According to r2SCAN+U, K2VF5·H2O [C2/c] has a K 3p orbital occupancy per atom of 6.0, an occupied K 3p band centre relative to the VBM of -12.60 eV, a V 3d orbital occupancy per atom of 3.0, an occupied V 3d band centre relative to the VBM of -2.37 eV, an O 2p orbital occupancy per atom of 5.1 and an occupied O 2p band centre relative to the VBM of -5.83 eV.

According to r2SCAN, As2NiV [Pnma] has an As 4p orbital occupancy per atom of 3.6 and an EF-referenced center of mass of the occupied As 4p partial DOS of -4.54 eV.

At the r2SCAN+rVV10 level, S6ScTa2 [C2/m] shows a Sc 3d orbital occupancy per atom of 1.7, a Ta 5d orbital occupancy per atom of 3.6, a S 3p orbital occupancy per atom of 4.5 and an EF-referenced center of mass of the occupied S 3p partial DOS of -3.74 eV.

According to r2SCAN, Cu4P3Sr [P4/mmm] has a Cu 3d orbital occupancy per atom of 9.7, an EF-referenced center of mass of the occupied Cu 3d partial DOS of -3.39 eV, a P 3p orbital occupancy per atom of 4.2 and an EF-referenced center of mass of the occupied P 3p partial DOS of -4.34 eV.

According to r2SCAN, Cr2O8Rb3Tl [P-3m1] has a Rb 4p orbital occupancy per atom of 6.0, an occupied Rb 4p band centre relative to the VBM of -9.05 eV, a Tl 6s orbital occupancy per atom of 1.8, an occupied Tl 6s band centre relative to the VBM of -2.50 eV, a Tl 6p orbital occupancy per atom of 0.5 and an occupied Tl 6p band centre relative to the VBM of -3.40 eV.

According to r2SCAN, MgP2 [P21/c] has a P 3p orbital occupancy per atom of 3.9 and an occupied P 3p band centre relative to the VBM of -3.30 eV.

At the r2SCAN+rVV10 level, NaCl-type ytterbium monotelluride shows an Yb 5d orbital occupancy per atom of 1.7, an Yb 4f orbital occupancy per atom of 13.9, an EF-referenced center of mass of the occupied Yb 4f partial DOS of -0.23 eV, a Te 5s orbital occupancy per atom of 1.5, an EF-referenced center of mass of the occupied Te 5s partial DOS of -12.15 eV and a Te 5p orbital occupancy per atom of 4.5.

At the r2SCAN level, Nb2C [P-3m1] shows a Nb 4d orbital occupancy per atom of 4.0, an EF-referenced center of mass of the occupied Nb 4d partial DOS of -2.68 eV, a C 2p orbital occupancy per atom of 3.2 and an EF-referenced center of mass of the occupied C 2p partial DOS of -4.41 eV.

At the r2SCAN+rVV10 level, C10H8CdCl4N2 [P21/c] shows a C 2p orbital occupancy per atom of 2.8, an occupied C 2p band centre relative to the VBM of -4.78 eV, a Cl 3p orbital occupancy per atom of 5.4 and an occupied Cl 3p band centre relative to the VBM of -1.79 eV.

At the r2SCAN level, Ga2Pt2SrY [P-3m1] shows a Ga 4p orbital occupancy per atom of 2.4 and an EF-referenced center of mass of the occupied Ga 4p partial DOS of -2.64 eV.

According to r2SCAN, FeMoNbV [F-43m] has a Fe 3d orbital occupancy per atom of 6.7 and an EF-referenced center of mass of the occupied Fe 3d partial DOS of -2.68 eV.

According to r2SCAN, Bi2Ge3S6 [C2/m] has a Bi 6s orbital occupancy per atom of 1.9, an occupied Bi 6s band centre relative to the VBM of -10.74 eV, a Bi 6p orbital occupancy per atom of 2.2, a Ge 4s orbital occupancy per atom of 1.9, an occupied Ge 4s band centre relative to the VBM of -6.92 eV and a Ge 4p orbital occupancy per atom of 1.8.

According to r2SCAN, Ca2CuGa3 [Pmm2] has a Cu 3d orbital occupancy per atom of 9.8, an EF-referenced center of mass of the occupied Cu 3d partial DOS of -3.01 eV, a Ga 4s orbital occupancy per atom of 1.3, an EF-referenced center of mass of the occupied Ga 4s partial DOS of -6.38 eV, a Ga 4p orbital occupancy per atom of 2.7 and an EF-referenced center of mass of the occupied Ga 4p partial DOS of -2.28 eV.

At the r2SCAN level, Sc4SnCSb [Cmcm] shows a Sc 3d orbital occupancy per atom of 1.8, an EF-referenced center of mass of the occupied Sc 3d partial DOS of -2.58 eV, a Sn 5s orbital occupancy per atom of 1.5, an EF-referenced center of mass of the occupied Sn 5s partial DOS of -7.89 eV, a Sn 5p orbital occupancy per atom of 3.5 and an EF-referenced center of mass of the occupied Sn 5p partial DOS of -2.33 eV.

At the r2SCAN level, Pd2Ti3Zn [Pmmm] shows a Ti 3d orbital occupancy per atom of 2.9, an EF-referenced center of mass of the occupied Ti 3d partial DOS of -1.63 eV, a Pd 4d orbital occupancy per atom of 9.2, an EF-referenced center of mass of the occupied Pd 4d partial DOS of -3.80 eV, a Zn 3d orbital occupancy per atom of 9.9 and an EF-referenced center of mass of the occupied Zn 3d partial DOS of -7.27 eV.

According to r2SCAN+rVV10, C12H12N2 [P-1] has a C 2p orbital occupancy per atom of 2.8, an occupied C 2p band centre relative to the VBM of -5.17 eV, a H 1s orbital occupancy per atom of 0.7, an occupied H 1s band centre relative to the VBM of -6.17 eV, a N 2p orbital occupancy per atom of 3.7 and an occupied N 2p band centre relative to the VBM of -4.52 eV.